Calculated properties

copper gallium selenide (space group P-4m2) (temperature: 300) was studied in Boltzmann equation in the hybrid HSE06, where its mean lattice thermal conductivity in HSE06 at 300 K equals 8.1 W/(m K), its lattice thermal conductivity in its worst direction at 300 K by the Boltzmann equation in HSE06 equals 6.58 W/(m K), its ratio of the best direction's lattice thermal conductivity to the worst's at 300 K by the Boltzmann equation in HSE06 equals 1.34, its mean width of the phonons, as a share of their frequency, at 300 K by the Boltzmann equation in HSE06 equals 1.93 % and its share of the lattice thermal conductivity that is tunnelling between modes at 300 K by the Boltzmann equation in HSE06 equals 0.85 %.